Simulation summary

* orthorhombic germanium disulphide (Ibam), neutral sulfur on the germanium site, in-plane strain: -2.4% biaxial, plane: (001), cell size: 36 atoms, μ_Ge at the Ge-rich limit: DFT (LDA) (remark: doubtful: it includes the strain energy of another functional's geometry) defect formation enthalpy ΔH$_f$ 3.36 eV
* tetragonal Ba$_2$HfZrO$_6$ (P4/mmm), neutral interstitial lithium, 30-atom host supercell, chemical potentials taken from the elemental phases: SevenNet-l3i5 (machine-learned potential) defect formation enthalpy ΔH$_f$ 1.14 eV